hexagonal Sn3Ge3P5N3 (P-6) | r2SCAN | unit cell volume 286.0 Å³ | number of formula units Z 1 | volume per atom 20.43 Å³